Computed values

According to r2SCAN+rVV10, triclinic NaHS4 (P-1, triclinic) has a hole mass (at 13° from the normal to the ac plane) of 0.83 m_e, a hole mass (at 14° from [101]) of 2.7 m_e and a hole mass (at 17° from [10−1]) of 5.4 m_e.
At the r²SCAN level, tetragonal Pd3MgCa2Ge4 (P-4m2, tetragonal) shows a states at the Fermi level of 0.46 per eV per atom.